- M'-LuTaO4 (P2/c), Cl on O's site, site 4g at 0.25 0.08 0.59: r2SCAN with HSE06 band edges (remark: further charges may be stable) ZPL for capture of a valence-band hole (initial charge state 0) 4.84 eV, d_FC (hole capture, initial charge state 0) 0.82 eV, ⟨ħω⟩ (h⁺ capture, initial q = 0) 73 meV, lower limit of the Huang-Rhys parameter for hole capture at q = 0 11.1, classical energy barrier for hole capture by multiphonon emission at charge 0 4.96 eV, luminescence band maximum for radiative capture of a hole by the defect with charge 0 4.02 eV
- ZnRhF5 (C2/c), V_F defect, Wyckoff 4e, x = 0, y = 0.12, z = 0.25: r2SCAN with HSE06 band edges ZPL for capture of a valence-band hole (initial charge state -1) 2.05 eV, d_FC (hole capture, initial charge state -1) 0.59 eV, ⟨ħω⟩ (h⁺ capture, initial q = -1) 47 meV, lower limit of the Huang-Rhys parameter for hole capture at q = -1 12.6, classical energy barrier for hole capture by multiphonon emission at charge -1 0.90 eV, luminescence band maximum for radiative capture of a hole by the defect with charge -1 1.46 eV
- TeO3 (R-3c), interstitial Cu: r2SCAN with HSE06 band edges (remark: further charges may be stable) zero-phonon energy for electron capture at a centre of charge +3 1.67 eV, relaxation energy for electron capture in charge state +3 0.80 eV, mean phonon energy E_ph for capture of an electron by the +3 charge state 55 meV, lower bound on the Huang–Rhys factor S for electron capture in charge state +3 14.7
- Si2(CN2)N2 (Aea2), N_Si defect: r2SCAN with HSE06 band edges ZPL for capture of a valence-band hole (initial charge state -2) 3.11 eV, d_FC (hole capture, initial charge state -2) 0.69 eV, ⟨ħω⟩ (h⁺ capture, initial q = -2) 125 meV, classical energy barrier for hole capture by multiphonon emission at charge -2 2.12 eV, luminescence band maximum for radiative capture of a hole by the defect with charge -2 2.42 eV, 300 K emission peak width (FWHM) for capture of a VBM hole by the -2 charge state 0.70 eV
- orthorhombic-II HfO2, Hf_i defect: r2SCAN with HSE06 band edges (remark: further charges may be stable) ZPL for capture of a valence-band hole (initial charge state +3) 2.58 eV, d_FC (hole capture, initial charge state +3) 1.16 eV, luminescence band maximum for radiative capture of a hole by the defect with charge +3 1.42 eV, 300 K emission peak width (FWHM) for capture of a VBM hole by the +3 charge state 0.63 eV
- ordered Ga1.5Al0.5O3 (P-1), O_i defect: r2SCAN with HSE06 band edges (remark: further charges may be stable) ZPL for capture of a valence-band hole (initial charge state -2) 3.13 eV
- AlVO4 (I-4), Si on Al's site: r2SCAN with HSE06 band edges (remark: further charges may be stable) ZPL for capture of a valence-band hole (initial charge state 0) 3.72 eV, d_FC (hole capture, initial charge state 0) 0.46 eV, ⟨ħω⟩ (h⁺ capture, initial q = 0) 118 meV, classical energy barrier for hole capture by multiphonon emission at charge 0 5.80 eV, luminescence band maximum for radiative capture of a hole by the defect with charge 0 3.26 eV, 300 K emission peak width (FWHM) for capture of a VBM hole by the 0 charge state 0.55 eV
- Cd3ZnS4 (P-43m), Li on Cd's site: r2SCAN with HSE06 band edges zero-phonon energy for electron capture at a centre of charge 0 2.02 eV, relaxation energy for electron capture in charge state 0 0.62 eV, mean phonon energy E_ph for capture of an electron by the 0 charge state 22 meV, lower bound on the Huang–Rhys factor S for electron capture in charge state 0 27.5, classical barrier height E_b for radiationless electron capture at defect charge 0 0.80 eV, peak photon energy emitted if electron capture by the 0 charge state is radiative 1.40 eV
- MgCdZn2Se4 (I-42m), V_Se defect: r2SCAN+rVV10 with HSE06 band edges ZPL for capture of a valence-band hole (initial charge state +1) 1.36 eV, d_FC (hole capture, initial charge state +1) 1.27 eV, ⟨ħω⟩ (h⁺ capture, initial q = +1) 14 meV, lower limit of the Huang-Rhys parameter for hole capture at q = +1 93.5, classical energy barrier for hole capture by multiphonon emission at charge +1 0.00 eV
- orthorhombic BiTaO4, N_O defect, Wyckoff 8e, x = 0.08, y = 0.1, z = 0.91: r2SCAN with HSE06 band edges (remark: further charges may be stable) zero-phonon energy for electron capture at a centre of charge 0 2.90 eV, relaxation energy for electron capture in charge state 0 1.19 eV, mean phonon energy E_ph for capture of an electron by the 0 charge state 46 meV, lower bound on the Huang–Rhys factor S for electron capture in charge state 0 25.8, classical barrier height E_b for radiationless electron capture at defect charge 0 0.61 eV, peak photon energy emitted if electron capture by the 0 charge state is radiative 1.70 eV
- ZnGa2Se4 (P-42m), Mg_Ga defect: r2SCAN with HSE06 band edges (remark: further charges may be stable) zero-phonon energy for electron capture at a centre of charge 0 1.68 eV, relaxation energy for electron capture in charge state 0 0.43 eV, mean phonon energy E_ph for capture of an electron by the 0 charge state 20 meV, lower bound on the Huang–Rhys factor S for electron capture in charge state 0 21.8, classical barrier height E_b for radiationless electron capture at defect charge 0 0.92 eV, peak photon energy emitted if electron capture by the 0 charge state is radiative 1.25 eV
- wurtzite-stannite Cu2ZnSiSe4, N_Se defect, position 2a, x/a = 0, y/b = 0.68, z/c = 0.35: r2SCAN with HSE06 band edges (remark: further charges may be stable) zero-phonon energy for electron capture at a centre of charge 0 1.30 eV, relaxation energy for electron capture in charge state 0 0.12 eV, mean phonon energy E_ph for capture of an electron by the 0 charge state 53 meV, classical barrier height E_b for radiationless electron capture at defect charge 0 2.78 eV, peak photon energy emitted if electron capture by the 0 charge state is radiative 1.17 eV, emission FWHM at 300 K for electron capture in charge state 0 0.22 eV
- Cd2SnSiP4 (I-4), As_Si defect: r2SCAN with HSE06 band edges ZPL for capture of a valence-band hole (initial charge state 0) 1.36 eV, d_FC (hole capture, initial charge state 0) 0.22 eV, ⟨ħω⟩ (h⁺ capture, initial q = 0) 34 meV, lower limit of the Huang-Rhys parameter for hole capture at q = 0 6.4, classical energy barrier for hole capture by multiphonon emission at charge 0 1.51 eV, luminescence band maximum for radiative capture of a hole by the defect with charge 0 1.15 eV
- CsNO2 (P3121), Ca on Cs's site: r2SCAN with HSE06 band edges ZPL for capture of a valence-band hole (initial charge state 0) 2.98 eV, d_FC (hole capture, initial charge state 0) 0.68 eV, ⟨ħω⟩ (h⁺ capture, initial q = 0) 115 meV, classical energy barrier for hole capture by multiphonon emission at charge 0 1.93 eV, luminescence band maximum for radiative capture of a hole by the defect with charge 0 2.29 eV
- Ag2ZnSiTe4 (I-4), Si_Zn defect: r2SCAN+rVV10 with HSE06 band edges (remark: further charges may be stable) zero-phonon energy for electron capture at a centre of charge +2 0.87 eV, relaxation energy for electron capture in charge state +2 0.20 eV, mean phonon energy E_ph for capture of an electron by the +2 charge state 20 meV, lower bound on the Huang–Rhys factor S for electron capture in charge state +2 9.8, classical barrier height E_b for radiationless electron capture at defect charge +2 0.56 eV, peak photon energy emitted if electron capture by the +2 charge state is radiative 0.67 eV
- Zn2Ti3O8 (P4332), interstitial Zn: r2SCAN with HSE06 band edges (remark: further charges may be stable) ZPL for capture of a valence-band hole (initial charge state +1) 3.73 eV, d_FC (hole capture, initial charge state +1) 0.72 eV, ⟨ħω⟩ (h⁺ capture, initial q = +1) 74 meV, lower limit of the Huang-Rhys parameter for hole capture at q = +1 9.7, classical energy barrier for hole capture by multiphonon emission at charge +1 3.14 eV, luminescence band maximum for radiative capture of a hole by the defect with charge +1 3.01 eV
- layered monoclinic GeS2, P_S defect, Wyckoff 4e, x = 0.07, y = 0.17, z = 0.6: r2SCAN+rVV10 with HSE06 band edges ZPL for capture of a valence-band hole (initial charge state -1) 1.94 eV, d_FC (hole capture, initial charge state -1) 0.35 eV, ⟨ħω⟩ (h⁺ capture, initial q = -1) 37 meV, lower limit of the Huang-Rhys parameter for hole capture at q = -1 9.6, classical energy barrier for hole capture by multiphonon emission at charge -1 1.80 eV, luminescence band maximum for radiative capture of a hole by the defect with charge -1 1.59 eV
- CuPdSbS3 (P2_12_12_1), Pd_Cu defect: r2SCAN with HSE06 band edges ZPL for capture of a valence-band hole (initial charge state -1) 0.78 eV, d_FC (hole capture, initial charge state -1) 0.11 eV, ⟨ħω⟩ (h⁺ capture, initial q = -1) 20 meV, luminescence band maximum for radiative capture of a hole by the defect with charge -1 0.66 eV
- BaZn2(PO4)2 (P2_1/c), V_Zn defect, Wyckoff 4e, x = 0.43, y = 0.07, z = 0.71: r2SCAN with HSE06 band edges zero-phonon energy for electron capture at a centre of charge -1 3.28 eV, relaxation energy for electron capture in charge state -1 1.49 eV, mean phonon energy E_ph for capture of an electron by the -1 charge state 80 meV, classical barrier height E_b for radiationless electron capture at defect charge -1 0.54 eV, peak photon energy emitted if electron capture by the -1 charge state is radiative 1.79 eV, emission FWHM at 300 K for electron capture in charge state -1 0.85 eV
- Lu2Ti4O11 (C2/c), interstitial O: r2SCAN with HSE06 band edges (remark: further charges may be stable) zero-phonon energy for electron capture at a centre of charge +1 3.67 eV, relaxation energy for electron capture in charge state +1 1.18 eV, mean phonon energy E_ph for capture of an electron by the +1 charge state 62 meV, lower bound on the Huang–Rhys factor S for electron capture in charge state +1 19.2, classical barrier height E_b for radiationless electron capture at defect charge +1 1.31 eV, peak photon energy emitted if electron capture by the +1 charge state is radiative 2.49 eV
- CdI2-type SnSe2, V_Se defect: r2SCAN+rVV10 with HSE06 band edges (remark: further charges may be stable) ZPL for capture of a valence-band hole (initial charge state +1) 0.81 eV, d_FC (hole capture, initial charge state +1) 0.29 eV, ⟨ħω⟩ (h⁺ capture, initial q = +1) 16 meV, lower limit of the Huang-Rhys parameter for hole capture at q = +1 17.6, classical energy barrier for hole capture by multiphonon emission at charge +1 0.24 eV, luminescence band maximum for radiative capture of a hole by the defect with charge +1 0.53 eV
- tetragonal Ga₂CuAsS₂ (I-4m2), Nd atom occupying a Cu lattice site: r2SCAN with HSE06 band edges (remark: further charges may be stable) ZPL for capture of a valence-band hole (initial charge state 0) 0.95 eV, d_FC (hole capture, initial charge state 0) 0.62 eV, ⟨ħω⟩ (h⁺ capture, initial q = 0) 22 meV, lower limit of the Huang-Rhys parameter for hole capture at q = 0 28.6, classical energy barrier for hole capture by multiphonon emission at charge 0 0.04 eV
- CaGa2S4 (Fddd), Ga_S defect, Wyck. 32h, x/a = 0.0, y/b = 0.34, z/c = 0.5: r2SCAN with HSE06 band edges (remark: further charges may be stable) ZPL for capture of a valence-band hole (initial charge state -1) 2.34 eV, d_FC (hole capture, initial charge state -1) 0.73 eV, luminescence band maximum for radiative capture of a hole by the defect with charge -1 1.61 eV, 300 K emission peak width (FWHM) for capture of a VBM hole by the -1 charge state 0.47 eV
- downeyite (SeO2), V_O defect, Wyck. 8h, x/a = 0.06, y/b = 0.83, z/c = 0: r2SCAN+rVV10 with HSE06 band edges (remark: further charges may be stable; The perfect crystal gains by a distortion that a defect or a carrier set off in another calculation, so it is probably unstable at 0 K, and these numbers are for the undistorted form) zero-phonon energy for electron capture at a centre of charge +1 3.41 eV, relaxation energy for electron capture in charge state +1 0.91 eV, mean phonon energy E_ph for capture of an electron by the +1 charge state 52 meV, lower bound on the Huang–Rhys factor S for electron capture in charge state +1 17.5, classical barrier height E_b for radiationless electron capture at defect charge +1 1.71 eV, peak photon energy emitted if electron capture by the +1 charge state is radiative 2.50 eV